Task: estimate the DFT (r2SCAN) result for the (11-26) surface of Ca3Pd2 in R-3 (ending in Ca (out of Ca3Pd) over Ca2Pd (out of Ca3Pd) and Ca3Pd4).
Answer: isotropic part of the surface stress tensor (positive for tension) 0.6 N/m

Task: estimate the DFT (r2SCAN) result for rocksalt tin arsenide (100) (SnAs termination above SnAs).
Answer: isotropic part of the surface stress tensor (positive for tension) 0.5 N/m

Task: estimate the DFT (r2SCAN) result for body-centered cubic vanadium (211) (half a layer of V termination above V).
Answer: isotropic part of the surface stress tensor (positive for tension) 2.0 N/m

Q: What does DFT (r2SCAN) give for the (0001) surface of MnCo2Al4 in R-3m (ending in Al over Co)?
A: The isotropic part of the surface stress tensor (positive for tension) is 1.2 N/m.